Simulation summary

Calculations on tetragonal TcTiBa4Li2O6F6 [#139] with r²SCAN+rVV10 yield a magnetic moment per formula unit of 0.00 μB.

Calculations on monoclinic V12CdSr3O32 [#12] with r²SCAN+U (remark: the magnetic order is undecided) yield a magnetic moment per formula unit of 4.00 μB.

Calculations on trigonal Mg3O4H2 [#164] with r²SCAN+rVV10 yield a magnetic moment per formula unit of 0.00 μB.

With r²SCAN+rVV10, we obtain for trigonal PtMnMgCuSe4 [#156] (remark: the magnetic order is undecided) a magnetic moment per formula unit of 4.02 μB.

With r²SCAN+rVV10, we obtain for orthorhombic MoVTiSe5 [#31] a magnetic moment per formula unit of 0.00 μB.

With r²SCAN, we obtain for monoclinic MgGdBO4 [#14] a magnetic moment per formula unit of 0.00 μB.

Calculations on rhombohedral In3Se4 [#166] with PBEsol yield a magnetic moment per formula unit of 0.00 μB.

Calculations on triclinic WIrSe5 [#2] with r²SCAN+rVV10 yield a magnetic moment per formula unit of 0.00 μB.

With r²SCAN, we obtain for cubic Cu3YO6 [#206] a magnetic moment per formula unit of 0.00 μB.

With r²SCAN, we obtain for orthorhombic Zn2AsN3 [#44] a magnetic moment per formula unit of 0.00 μB.

With PBE, we obtain for orthorhombic Fe5SiC2 [#42] (remark: another spin order may be lower) a magnetic moment per formula unit of 2.33 μB.

Calculations on cubic TiCu3NaS4 [#215] with PBE yield a magnetic moment per formula unit of 0.00 μB.

With LDA, we obtain for tetragonal Co2YAs2 [#139] a magnetic moment per formula unit of 1.29 μB.

Calculations on hexagonal La2Ba3As4 [#193] with r²SCAN yield a magnetic moment per formula unit of 0.00 μB.

With HSE06+D3, we obtain for B20 iron germanide a magnetic moment per formula unit of 2.31 μB.

With r²SCAN, we obtain for monoclinic Al22Mg7O40 [#8] a magnetic moment per formula unit of 0.00 μB.

Calculations on CsZrBrCl6 [P-1] with r²SCAN yield a magnetic moment per formula unit of 0.00 μB.

With r²SCAN, we obtain for triclinic KIOF4 [#1] a magnetic moment per formula unit of 0.00 μB.

Calculations on rhombohedral Y4N3Br [#166] with r²SCAN+rVV10 (remark: the magnetic order is undecided) yield a magnetic moment per formula unit of 0.71 μB.

Calculations on tetragonal InHg2AgS4 [#121] with r²SCAN yield a magnetic moment per formula unit of 0.00 μB.

Calculations on Cs2NiBr6 [Fm-3m] with r²SCAN yield a magnetic moment per formula unit of 0.00 μB.

With r²SCAN+SOC, we obtain for hexagonal GaFe3Si2 [#191] a magnetic moment per formula unit of 0.00 μB.

With PBE+U, we obtain for orthorhombic TiVAgO4 [#63] a magnetic moment per formula unit of 0.00 μB.

Calculations on monoclinic CrSr2As2O9 [#11] with PBE+U (remark: another spin order may be lower) yield a magnetic moment per formula unit of 2.00 μB.